Simulation summary

Ga₉Ag₂Ba₃ [Immm, no. 71] by r²SCAN → hull distance 94 meV per atom, crystal binding energy relative to isolated atoms 3.04 eV per atom, density of states at the Fermi energy 0.30 per eV per atom, band value of the electronic specific heat coefficient 9.8 mJ/(mol K²), crystal density 6.51 g/cc
SnAg₂LaSe₄ [P2/m, no. 10] by r2SCAN+rVV10 → hull distance 87 meV per atom, crystal binding energy relative to isolated atoms 3.97 eV per atom, density of states at the Fermi energy 0.18 per eV per atom, band value of the electronic specific heat coefficient 3.44 mJ/(mol K²), crystal density 6.73 g/cc, formation energy with SOC -0.864 eV per atom
Au₂Y [I4/mmm, no. 139] by PBEsol → S at 298.15 K 136.35 J/(mol K)
GaIrZrMg [F4̄3m, no. 216] by PET-OMAD-S (machine-learned potential) → lowest Γ-point phonon frequency excluding acoustic modes (imaginary reported as negative) 125.4 cm^-1, directionally averaged linear coefficient of thermal expansion (CTE) at room temperature 11.95 ×10⁻⁶ K⁻¹, mode-averaged Grüneisen parameter at room temperature 2.091, C_p at room temperature 95.28 J/(mol K), S at 298.15 K 136.80 J/(mol K)
EuPS₃ [P2₁/c, no. 14] by r²SCAN → C_V at 50 K 34.0 J/(mol K), C_V at 100 K 65.5 J/(mol K), C_V at 200 K 95.0 J/(mol K), C_V at 298 K 108.0 J/(mol K), C_V at 600 K 119.5 J/(mol K), C_V at 1000 K 123.0 J/(mol K)
RuW₄Ta₅ [P4/mmm, no. 123] by PBEsol+DMFT → electronic specific heat coefficient 11.54 mJ/(mol K²)
CoCs₂O₃ [Cmce, no. 64] by r2SCAN+U → C_V at 50 K 51.0 J/(mol K), C_V at 100 K 83.4 J/(mol K), C_V at 200 K 113.4 J/(mol K), C_V at 298 K 127.8 J/(mol K), C_V at 600 K 142.8 J/(mol K), C_V at 1000 K 147.0 J/(mol K)
Cu3Ni2AgIn2 [R3m] by PBEsol+DMFT → electronic specific heat coefficient 10.880 mJ/(mol K²)